Calculated properties

| Crystal | Space group | System | Method | Calculated G0W0 direct quasiparticle gap [eV] |
|---|---|---|---|---|
| orthorhombic Na5AsSe4Br2 | Amm2, No. 38 | gap: G0W0 | G0W0 from r2SCAN | 3.17 |